First-principles data

K4Hf5O12 (potassium hafnium oxide) in P-3m1
functional: r2SCAN meta-GGA
⟨q_Bader⟩(K): 0.83 e
⟨q_Bader⟩(Hf): 2.65 e
⟨q_Bader⟩(O): -1.38 e

intermetallic V12MoSn3 in Pmmm
functional: r2SCAN meta-GGA
⟨q_Bader⟩(V): 0.41 e
⟨q_Bader⟩(Mo): -1.28 e
⟨q_Bader⟩(Sn): -1.22 e

CePuPBr2 in P3m1
functional: r2SCAN+rVV10
⟨q_Bader⟩(Ce): 1.66 e
⟨q_Bader⟩(Pu): 1.55 e
⟨q_Bader⟩(P): -1.79 e
⟨q_Bader⟩(Br): -0.71 e

intermetallic Sc2Pd6Pt in Fmmm
functional: r2SCAN meta-GGA
⟨q_Bader⟩(Sc): 1.64 e
⟨q_Bader⟩(Pd): -0.41 e
⟨q_Bader⟩(Pt): -0.84 e

Ca4In3Ge4 in C2/m
functional: r2SCAN meta-GGA
⟨q_Bader⟩(Ca): 1.36 e
⟨q_Bader⟩(In): -0.15 e
⟨q_Bader⟩(Ge): -1.25 e

CuGaTeSe in I212121
functional: r2SCAN+rVV10
⟨q_Bader⟩(Cu): 0.31 e
⟨q_Bader⟩(Ga): 0.86 e
⟨q_Bader⟩(Te): -0.44 e
⟨q_Bader⟩(Se): -0.73 e

CoCl3F4 in P-1
functional: r2SCAN+U+rVV10
⟨q_Bader⟩(Co): 2.01 e
⟨q_Bader⟩(Cl): 0.22 e
⟨q_Bader⟩(F): -0.67 e

intermetallic MnFe2Zn in P4/mmm
functional: r2SCAN meta-GGA
⟨q_Bader⟩(Mn): 0.22 e
⟨q_Bader⟩(Fe): -0.05 e
⟨q_Bader⟩(Zn): -0.13 e

Sc6GeS3 in P2_1/m
functional: r2SCAN meta-GGA
⟨q_Bader⟩(Sc): 1.27 e
⟨q_Bader⟩(Ge): -2.20 e
⟨q_Bader⟩(S): -1.80 e

intermetallic ScZrGa4 in Immm
functional: r2SCAN meta-GGA
⟨q_Bader⟩(Sc): 1.43 e
⟨q_Bader⟩(Zr): 1.29 e
⟨q_Bader⟩(Ga): -0.68 e

Rb2BiAuCl6 (rubidium bismuth gold chloride) in P1
functional: r2SCAN+rVV10
⟨q_Bader⟩(Rb): 0.88 e
⟨q_Bader⟩(Bi): 1.71 e
⟨q_Bader⟩(Au): 0.33 e
⟨q_Bader⟩(Cl): -0.63 e

TiNb3Ga2N2 (titanium niobium gallium nitride) in P3m1
functional: r2SCAN meta-GGA
⟨q_Bader⟩(Ti): 1.47 e
⟨q_Bader⟩(Nb): 1.11 e
⟨q_Bader⟩(Ga): -0.66 e
⟨q_Bader⟩(N): -1.74 e